First-principles data

With MACE-MPA-0 (machine-learned potential), we obtain for vanadium sesquisulfide (V$_{2}$S$_{3}$) (R$\bar{3}$c, No. 167) a cell volume V (hexagonal axes) of 480.9 Å³ and a number of formula units Z of 6. Calculations on Co$_{9}$Li$_{5}$As$_{7}$ (P$\bar{6}$, No. 174) with DFT (PBE) yield a cell volume V of 280.3 Å³, a number of formula units Z of 1 and a volume per atom of 13.35 Å³. Calculations on AlHgGd (P6$_{3}$/mmc, No. 194) with DFT (PBE) yield a cell volume V (Z = 2) of 139.6 Å³. Calculations on Pb2HfTiO6 (I4mm) with r2SCAN meta-GGA yield a cell volume V of 265.4 Å³ and a number of formula units Z of 2.